DFT results

* VMoO5 (P4/n): DFT-PBEsol (remark: doubtful; other calculations of this phase find no net moment) magnetic moment 0.62 μB per formula unit
* Mn2Fe3Pt2Co (Pmm2): HISS (remark: doubtful: the cell isn't fully relaxed; another spin order may be lower) magnetic moment 21.30 μB per formula unit
* CaCu2O3 (Pmmn): r2SCAN+U magnetic moment 0.00 μB per formula unit
* KNa2FeF6 (C2/m): r2SCAN+U magnetic moment 0.00 μB per formula unit
* Ca2Sb (I4/mmm): optB86b-vdW magnetic moment 0.00 μB per formula unit
* Sn19Ge4 (I-43m): DFT-r2SCAN magnetic moment 0.00 μB per formula unit
* Cu2MnTiS4 (Fmm2): DFT-PBEsol magnetic moment 0.00 μB per formula unit
* GaGeBr (Cmcm): HSEsol magnetic moment 0.00 μB per formula unit